DFT results

Calculations on C_i in MgLaGeSi [#141] with r2SCAN yield a binding energy of a single interstitial C atom of -1.58 eV, an excess volume of the cell with one added C atom over the pristine cell of 10.7 Å^3 and a change in total magnetic moment of the cell on adding one C atom of 0.00 Bohr magnetons.